Computed values

monoclinic W2ScAuO8 (C2/c) by r2SCAN → total magnetic moment 0.00 μB/formula unit